## CuBr3 in R-3m
r²SCANh results
unit cell volume (hexagonal axes, 12 atoms): 317.4 Å³

## Mg3AgSb3 in Cm
r²SCAN+rVV10 results
unit cell volume (Z = 22): 3865 Å³

## Fe5Co3NiPd in Cm
EAM (force field) results
unit cell volume (20 atoms): 235.1 Å³
volume per atom: 11.75 Å³

## CeCoCd in Cmcm
DFT (r2SCAN) results
unit cell volume: 238.2 Å³
number of formula units Z: 4

## Hf3V4N7 in C2/m
DFT (r2SCAN) results
unit cell volume: 285.6 Å³
number of atoms in the cell: 28

## Y2AgAuTe in P-6m2
TM results
unit cell volume (Z = 1): 129.6 Å³
volume per atom: 25.91 Å³

## UNiGa in P-62m
DFT (r2SCAN) results
remark: doubtful
unit cell volume (9 atoms): 155.4 Å³

## LiInSe2 in P-4m2
DFT (r2SCAN) results
unit cell volume (4 atoms): 104.3 Å³

## Ti3Co4Si3 in P3m1
DFT (r2SCAN) results
unit cell volume (Z = 1): 129.1 Å³
volume per atom: 12.91 Å³

## RhGeO4 in I41md
DFT (r2SCAN) results
unit cell volume (Z = 4): 237.1 Å³
volume per atom: 9.880 Å³

## Pb6SeS2Te3 in Cm
DFT (PBEsol) results
unit cell volume: 716.5 Å³
number of formula units Z: 2
volume per atom: 29.85 Å³

## ScTiO in P4/nmm
rVV10 results
unit cell volume (6 atoms): 81.28 Å³

## Ga2Al4Sb3As3 in P3m1
r²SCANh results
unit cell volume: 308.5 Å³
number of formula units Z: 1
volume per atom: 25.71 Å³

## YSiGeNbO8 in I-4m2
DFT (PBEsol) results
unit cell volume (24 atoms): 274.1 Å³

## TaPtSe3Te in Cm
SCAN+rVV10 results
unit cell volume: 282.7 Å³
number of atoms in the cell: 12

## LiFe3O5 in P21
DFT (r2SCAN) results
unit cell volume (Z = 2): 237.1 Å³

## LaSc2In2N5 in C2/m
DFT (r2SCAN) results
unit cell volume (Z = 2): 267.4 Å³

## K4NiO4 in C2/m
DFT (PBEsol) results
unit cell volume (Z = 2): 313.0 Å³
volume per atom: 17.39 Å³

## Sc8N5 in R-3m
r²SCAN+rVV10 results
unit cell volume (hexagonal axes, Z = 3): 563.5 Å³

## CuNiO2 in P4/mmm
DFT (PBE) results
remark: doubtful
unit cell volume: 37.13 Å³
number of atoms in the cell: 4

## ordered Hf0.5Zr0.5TaGe in I4mm
r²SCAN+SOC results
unit cell volume (12 atoms): 221.0 Å³

## Ta3Nb3Pb2 in R32
DFT (PBE) results
unit cell volume (hexagonal axes): 465.4 Å³
number of formula units Z: 3

## rock salt BaTe in Fm-3m
r²SCAN+D3(BJ) results
unit cell volume: 346.1 Å³
number of atoms in the cell: 8

## Nb2CSi in Pmn21
DFT (LDA) results
unit cell volume: 110.9 Å³
number of formula units Z: 2